First-principles data

monoclinic Np2 S6 Tl3 Zr1 [#12]
functional: r²SCAN+rVV10
unit-cell volume (Z = 2): 611.8 Å³

monoclinic P3 Si5 Zr4 [#6]
functional: PET-OMat-S (machine-learned potential)
unit-cell volume (Z = 1): 203.5 Å³

orthorhombic Ge4 La3 Ni4 [#71]
functional: r2SCAN
unit-cell volume (Z = 2): 425.3 Å³

monoclinic yttrium niobate [#14]
functional: PBEsol
unit-cell volume: 155.6 Å³
number of atoms in the cell: 12

tetragonal Cd1 Hg2 Mg1 Te4 [#111]
functional: PBEsol
unit-cell volume: 272.9 Å³
number of formula units Z: 1
volume per atom: 34.11 Å³

rhombohedral nickel orthotellurate [#146]
functional: PBEsol
unit-cell volume (hexagonal axes): 305.0 Å³
number of formula units Z: 3

NaAs3 [R-3m]
functional: LDA
unit-cell volume (hexagonal axes): 376.5 Å³
number of atoms in the cell: 12

half-Heusler ZrRhBi
functional: PBE
unit-cell volume: 267.4 Å³
number of atoms in the cell: 12
volume per atom: 22.28 Å³

monoclinic Ge5 N8 Sn1 [#6]
functional: PET-OMat-S+D3(BJ) (machine-learned potential)
unit-cell volume: 183.6 Å³
number of formula units Z: 1

orthorhombic B4 Cr1 Mo4 Ni3 [#39]
functional: PBEsol
unit-cell volume (48 atoms): 498.3 Å³

tetragonal Ac1 O1 P1 Tc1 [#129]
functional: r2SCAN
unit-cell volume (Z = 2): 152.5 Å³

cubic Co1 Ga1 V6 [#200]
functional: r2SCAN
unit-cell volume: 102.6 Å³
number of atoms in the cell: 8
volume per atom: 12.82 Å³